First-principles data

formula, symmetry, case, functional, remark, substitution energy E_sub [eV]
Y3ZrAs4, "Cmmm, no. 65", "Bi dopant on an As site (next to 4 Y and 2 Zr), substitution level 1/16", HSE06, -, 1.85
H3Sn2PCO3Cl2, "P-1, no. 2", "As dopant on a P site, substitution level 1/4", r2SCAN+rVV10, doubtful: it includes the strain energy of another functional's geometry, 3.49
InSbSe2, "R-3m, no. 166", "Br dopant on a Se site, substitution level 1/14", HSE06, doubtful: it includes the strain energy of another functional's geometry, 0.13
LiNbO2, P63/mmc, "Ca substituting for Nb, 1 in 8", AM05, doubtful: it includes the strain energy of another functional's geometry, 1.95